Calculated properties

According to r²SCAN, orthorhombic Y3InS6 (Pnnm) has a lattice vibrational entropy at 50 K of 24 J/(mol K), a lattice vibrational entropy at 100 K of 89 J/(mol K), a lattice vibrational entropy at 200 K of 212 J/(mol K), a lattice vibrational entropy at 298 K of 300 J/(mol K), a lattice vibrational entropy at 600 K of 466 J/(mol K) and a lattice vibrational entropy at 1000 K of 592 J/(mol K). According to r²SCAN, orthorhombic Pd2Sn has a lattice vibrational entropy at 50 K of 18.6 J/(mol K), a lattice vibrational entropy at 100 K of 50.7 J/(mol K), a lattice vibrational entropy at 200 K of 95.4 J/(mol K), a lattice vibrational entropy at 298 K of 123.9 J/(mol K), a lattice vibrational entropy at 600 K of 175.2 J/(mol K) and a lattice vibrational entropy at 1000 K of 213.3 J/(mol K). According to r2SCAN+rVV10, suredaite (PbSnS3) has a lattice vibrational entropy at 50 K of 27.5 J/(mol K), a lattice vibrational entropy at 100 K of 65.5 J/(mol K), a lattice vibrational entropy at 200 K of 129.5 J/(mol K), a lattice vibrational entropy at 298 K of 174.0 J/(mol K), a lattice vibrational entropy at 600 K of 257.5 J/(mol K) and a lattice vibrational entropy at 1000 K of 320.5 J/(mol K). At the r2SCAN+U level, triclinic PdCrF6 (P-1) shows a lattice vibrational entropy at 50 K of 10.4 J/(mol K), a lattice vibrational entropy at 100 K of 41.6 J/(mol K), a lattice vibrational entropy at 200 K of 112.8 J/(mol K), a lattice vibrational entropy at 298 K of 172.0 J/(mol K), a lattice vibrational entropy at 600 K of 296.8 J/(mol K) and a lattice vibrational entropy at 1000 K of 395.2 J/(mol K). At the r²SCAN level, orthorhombic InAlO3 (Pnma) shows a lattice vibrational entropy at 50 K of 3.5 J/(mol K), a lattice vibrational entropy at 100 K of 16.0 J/(mol K), a lattice vibrational entropy at 200 K of 48.5 J/(mol K), a lattice vibrational entropy at 298 K of 80.0 J/(mol K), a lattice vibrational entropy at 600 K of 152.5 J/(mol K) and a lattice vibrational entropy at 1000 K of 212.5 J/(mol K). At the r²SCAN level, hollandite-type BaRu6O12 shows a lattice vibrational entropy at 50 K of 23 J/(mol K), a lattice vibrational entropy at 100 K of 82 J/(mol K), a lattice vibrational entropy at 200 K of 217 J/(mol K), a lattice vibrational entropy at 298 K of 340 J/(mol K), a lattice vibrational entropy at 600 K of 621 J/(mol K) and a lattice vibrational entropy at 1000 K of 853 J/(mol K). At the r²SCAN level, rhombohedral CdGaPS (R3m) shows a lattice vibrational entropy at 50 K of 16.0 J/(mol K), a lattice vibrational entropy at 100 K of 42.8 J/(mol K), a lattice vibrational entropy at 200 K of 89.2 J/(mol K), a lattice vibrational entropy at 298 K of 123.2 J/(mol K), a lattice vibrational entropy at 600 K of 189.2 J/(mol K) and a lattice vibrational entropy at 1000 K of 239.2 J/(mol K). According to r²SCAN, rhombohedral B6C (R-3m) has a lattice vibrational entropy at 50 K of 0.0 J/(mol K), a lattice vibrational entropy at 100 K of 2.1 J/(mol K), a lattice vibrational entropy at 200 K of 16.1 J/(mol K), a lattice vibrational entropy at 298 K of 38.5 J/(mol K), a lattice vibrational entropy at 600 K of 113.4 J/(mol K) and a lattice vibrational entropy at 1000 K of 189.0 J/(mol K). According to r²SCAN, tetragonal Ba3Ta2O7 (I4/mmm) has a lattice vibrational entropy at 50 K of 25 J/(mol K), a lattice vibrational entropy at 100 K of 88 J/(mol K), a lattice vibrational entropy at 200 K of 205 J/(mol K), a lattice vibrational entropy at 298 K of 298 J/(mol K), a lattice vibrational entropy at 600 K of 486 J/(mol K) and a lattice vibrational entropy at 1000 K of 635 J/(mol K). At the r²SCAN level, X1 phase Y2SiO5 shows a lattice vibrational entropy at 50 K of 7.2 J/(mol K), a lattice vibrational entropy at 100 K of 32.0 J/(mol K), a lattice vibrational entropy at 200 K of 90.4 J/(mol K), a lattice vibrational entropy at 298 K of 142.4 J/(mol K), a lattice vibrational entropy at 600 K of 256.8 J/(mol K) and a lattice vibrational entropy at 1000 K of 352.0 J/(mol K). According to r²SCAN, orthorhombic NbSn2 (Fddd) has a lattice vibrational entropy at 50 K of 18.0 J/(mol K), a lattice vibrational entropy at 100 K of 48.3 J/(mol K), a lattice vibrational entropy at 200 K of 92.1 J/(mol K), a lattice vibrational entropy at 298 K of 120.3 J/(mol K), a lattice vibrational entropy at 600 K of 171.6 J/(mol K) and a lattice vibrational entropy at 1000 K of 209.4 J/(mol K). According to r²SCAN, tetragonal Cu2CdSiS4 (I-42m) has a lattice vibrational entropy at 50 K of 31.2 J/(mol K), a lattice vibrational entropy at 100 K of 84.0 J/(mol K), a lattice vibrational entropy at 200 K of 174.4 J/(mol K), a lattice vibrational entropy at 298 K of 240.8 J/(mol K), a lattice vibrational entropy at 600 K of 371.2 J/(mol K) and a lattice vibrational entropy at 1000 K of 471.2 J/(mol K).